formula  symmetry  method  result
BiSn3Cd2Au4Sb2  I-42m  r2SCAN  conventional cell volume 603.9 Å³; number of formula units Z 2
IrS2  Pa-3  PET-MAD-S 1.6 (machine-learned potential)  volume of the unit cell (Z = 4) 187.6 Å³
CoFe2  P-3m1  HSE12  unit cell volume 73.29 Å³; number of atoms in the cell 6; volume per atom 12.22 Å³
Fe7Pt  Im-3m  HSEsol  volume of the unit cell 197.3 Å³; number of atoms in the cell 16
CaMgAu2  R-3m  PBEsol  volume of the unit cell (hexagonal axes, Z = 3) 254.8 Å³
RhAu3Sb2  R-3m  r2SCAN+rVV10  conventional cell volume (hexagonal axes, Z = 3) 365.9 Å³; volume per atom 20.33 Å³
ZrS2  P21/c  r2SCAN  unit cell volume (Z = 4) 248.6 Å³; volume per atom 20.72 Å³
diamond-cubic Ge  -  GFN1-xTB (tight binding)  unit cell volume 195.3 Å³; number of atoms in the cell 8; volume per atom 24.41 Å³